formula	symmetry	method	result
MoIr3Al2	P4/mmm	r2SCAN	energy above the convex hull 21 meV per atom; crystal binding energy relative to isolated atoms 6.48 eV per atom; density of states at the Fermi level 0.19 per eV per atom; γ_bare 2.64 mJ/(mol K²); ρ_calc 14.52 g/cm³; SOC-corrected formation energy -0.762 eV per atom
La5ZnGa2	I4/mcm	r2SCAN	energy above the convex hull 41 meV per atom; crystal binding energy relative to isolated atoms 3.77 eV per atom; density of states at the Fermi level 0.91 per eV per atom; γ_bare 17.20 mJ/(mol K²); ρ_calc 6.23 g/cm³
TiPt3	P63/mmc	r2SCAN	energy above the convex hull 14 meV per atom; crystal binding energy relative to isolated atoms 6.34 eV per atom; density of states at the Fermi level 0.24 per eV per atom; γ_bare 2.24 mJ/(mol K²); ρ_calc 17.44 g/cm³; SOC-corrected formation energy -0.886 eV per atom
NiZnSb2	P-3m1	r2SCAN	energy above the convex hull 67 meV per atom; crystal binding energy relative to isolated atoms 2.93 eV per atom; density of states at the Fermi level 0.38 per eV per atom; γ_bare 3.60 mJ/(mol K²); ρ_calc 7.76 g/cm³; SOC-corrected formation energy -0.123 eV per atom